zircon-type ZrSiO4 by hybrid DFT (HSE06) -> volume of the conventional unit cell (Z = 4) 261.1 Å³, volume per atom 10.88 Å³